Calculated properties

Within r2SCAN meta-GGA, Au2Rb6CsO [#1] is found to have a DOS at EF of 0.44 per eV per atom.